1. CsCuF3 (P4/mbm): r²SCAN+rVV10 cell volume (Z = 2) 157.5 Å³, volume per atom 15.75 Å³
2. K2NpGeTe4 (P2/m): r²SCAN+rVV10 conventional cell volume (Z = 1) 275.9 Å³
3. GaAl3As4 (Pmm2): MACE-MPA-0 (machine-learned potential) (remark: doubtful: it relaxed to a cell whose proportions differ from the given one's by over 8%) cell volume 179.0 Å³, number of formula units Z 1, volume per atom 22.38 Å³
4. Nd3GeN (Pm-3m): DFT-PBEsol unit cell volume (5 atoms) 108.8 Å³
5. Ta4ZnGaC2 (P-6m2): DFT (r2SCAN) unit cell volume (8 atoms) 114.1 Å³
6. SrMgFe(PO4)2 (P-1): r²SCAN+U cell volume V 309.1 Å³, number of atoms in the cell 26
7. CoPtIn (Cmcm): DFT (r2SCAN) volume of the conventional unit cell 200.2 Å³, number of atoms in the cell 12, volume per atom 16.68 Å³
8. YRhOsS5 (P63mc): r²SCAN+rVV10 volume of the unit cell (16 atoms) 309.4 Å³
9. InCu2Sn4 (R-3m): DFT-PBEsol unit-cell volume (hexagonal axes, 21 atoms) 472.7 Å³, volume per atom 22.51 Å³
10. Ca4Ag4Bi3Sb (Pm): DFT-PBEsol unit cell volume (12 atoms) 302.5 Å³, volume per atom 25.21 Å³
11. TiTaCo3Cu (R3m): PET-OMat-S (machine-learned potential) volume of the unit cell (hexagonal axes, Z = 3) 228.8 Å³, volume per atom 12.71 Å³
12. silver yttrium molybdate (P-3m1): hybrid DFT (HSE06) volume of the conventional unit cell (12 atoms) 206.3 Å³
13. γ-magnesium hydride: DFT-PBEsol cell volume V (Z = 4) 117.7 Å³
14. Ba2GaSbO6 (Fm-3m): DFT-PBEsol conventional cell volume (40 atoms) 519.9 Å³
15. Sc4Ti4Si3Ge (I4mm): DFT-PBEsol unit cell volume 424.8 Å³, number of atoms in the cell 24
16. In2GaAlN4 (P-42m): DFT (LDA) volume of the unit cell (8 atoms) 102.1 Å³, volume per atom 12.77 Å³
17. WFe5 (P-62m): DFT-PBEsol unit cell volume (6 atoms) 65.06 Å³, volume per atom 10.84 Å³
18. Ti3Cr2Tc2 (R-3m): DFT (r2SCAN) unit cell volume (hexagonal axes) 307.9 Å³, number of formula units Z 3, volume per atom 14.66 Å³
19. CaPt2AlSn (P4/nmm): vdW-DF3-opt2 unit cell volume 202.1 Å³, number of atoms in the cell 10, volume per atom 20.21 Å³
20. Ca2H3Br (P63/mmc): DFT (r2SCAN) volume of the unit cell 180.0 Å³, number of atoms in the cell 12
21. Zr6InZn (Pm-3): hybrid DFT (HSE06) conventional cell volume 172.7 Å³, number of atoms in the cell 8
22. TaV2C2 (R-3m): r²SCAN+SOC cell volume V (hexagonal axes, 15 atoms) 165.9 Å³
23. Ga8Al2N4As5P (Pm): DFT (r2SCAN) unit-cell volume 353.9 Å³, number of atoms in the cell 20
24. LaMnPb (P4/nmm): SevenNet-0 (machine-learned potential) (remark: not the ground state) cell volume V 163.8 Å³, number of formula units Z 2, volume per atom 27.30 Å³